Computed values

In3AlAsSb3 (space group P3m1) by GGA-PBEsol → unit cell volume 252.5 Å³, number of formula units Z 1
KZn₂BO₃Cl₂ (space group R32) by LDA → unit cell volume (hexagonal axes) 519.9 Å³, number of formula units Z 3, volume per atom 19.26 Å³
Na₂Ba₆BiSbO₁₂ (space group R3̄) by LDA → cell volume (hexagonal axes, Z = 3) 1081 Å³
B2 AuMg (space group Pm-3m) by BEEF-vdW → cell volume V (2 atoms) 36.99 Å³, volume per atom 18.50 Å³
GaAlP2 (space group R3m) by GGA-PBE → cell volume (hexagonal axes, 12 atoms) 250.7 Å³, volume per atom 20.89 Å³
Sr₄Se₃ (space group R3̄m) by r2SCAN+D3(BJ) → volume of the unit cell (hexagonal axes) 720.0 Å³, number of formula units Z 3
LiMg2Tl5 (space group P4/mmm) by r²SCAN → unit cell volume (8 atoms) 199.4 Å³, volume per atom 24.92 Å³
TaReS₃Se (space group P3m1) by PBE+D3(BJ) → volume of the conventional unit cell 109.3 Å³, number of formula units Z 1
YScF₆ (space group Fm3̄m) by mBEEF → cell volume 597.2 Å³, number of formula units Z 4, volume per atom 18.66 Å³
WTaC₂ (space group Imm2) by r²SCAN → unit cell volume 87.45 Å³, number of atoms in the cell 8
NaAuS₂ (space group Pmmm) by r²SCAN → cell volume V (4 atoms) 91.04 Å³
Ta₆C₅ (space group C2/m) by r²SCAN → cell volume 263.3 Å³, number of formula units Z 2
InAlO₃ (space group P6₃/mmc) by GGA-PBE → cell volume V 112.5 Å³, number of atoms in the cell 10
Sr₂LaF₈ (space group Immm) by PET-MAD-S 1.6 (machine-learned potential) → volume of the conventional unit cell (22 atoms) 296.7 Å³
Sc₃Cu₄Zn₂ (space group C2/m) by r²SCAN → unit cell volume 290.0 Å³, number of atoms in the cell 18
SrV₄O₈ (space group C2/m) by r2SCAN+U → unit-cell volume 354.1 Å³, number of formula units Z 2
Ba₄SrO₅ (space group I4/m) by rigid-ion Morse (force field) → conventional cell volume (20 atoms) 400.8 Å³
Ca₆InGaO₂ (space group Fm3̄m) by GGA-PBEsol → volume of the unit cell (40 atoms) 871.9 Å³
layered α-LiAlO₂ by GGA-PBEsol → volume of the conventional unit cell (hexagonal axes, 12 atoms) 96.77 Å³
hexagonal WC by PET-MAD-S 1.6 (machine-learned potential) → cell volume V 21.07 Å³, number of formula units Z 1, volume per atom 10.53 Å³
wurtz-stannite AgCd₂GaS₄ by BEEF-vdW → unit-cell volume 394.7 Å³, number of atoms in the cell 16
In2Sc5N7 (space group C2/m) by GGA-PBE → unit cell volume (28 atoms) 336.6 Å³, volume per atom 12.02 Å³
face-centered tetragonal In by r2SCAN-L → cell volume 53.78 Å³, number of atoms in the cell 2, volume per atom 26.89 Å³
LaRhAl₄Si₂ (space group P4/mmm) by HSE12s → cell volume V 143.7 Å³, number of formula units Z 1, volume per atom 17.96 Å³
ZrAgZnIn (space group Cmm2) by HSE → unit cell volume (8 atoms) 152.3 Å³
Sr2SnS3 (space group C2/c) by r2SCAN+rVV10 → volume of the unit cell (Z = 4) 638.9 Å³
wurtzite ZnS by SOGGA11 → unit cell volume 83.24 Å³, number of formula units Z 2, volume per atom 20.81 Å³
K2Fe(SO4)2·6H2O (space group P21/c) by r2SCAN+U → unit cell volume 656.6 Å³, number of atoms in the cell 62
ZrReS2Te2 (space group P-6m2) by LDA → cell volume V 130.9 Å³, number of formula units Z 1
Tl2CuNbS4 (space group C2/c) by r²SCAN → volume of the conventional unit cell (32 atoms) 842.9 Å³
BaIrCu₂ (space group R3̄m) by r²SCAN → volume of the unit cell (hexagonal axes) 258.7 Å³, number of atoms in the cell 12
Sr2HfTiO6 (space group P4/mmm) by r2SCAN+D3(BJ)-ATM → unit cell volume (10 atoms) 129.2 Å³, volume per atom 12.92 Å³